* Co-Cu-Sn compound Co3Cu3Sn2 [Pmmm, orthorhombic]: PBEsol unit cell volume (Z = 1) 103.0 Å³
* Ta-Zn-Al compound Ta2ZnAl [Amm2, orthorhombic]: HISS cell volume 129.4 Å³, number of atoms in the cell 8
* InGa2AlS6 (indium gallium aluminum sulfide) [R3, rhombohedral]: LDA conventional cell volume (hexagonal axes) 549.1 Å³, number of atoms in the cell 30
* Ti3Co2 [P4/mmm]: r²SCAN unit cell volume (10 atoms) 140.6 Å³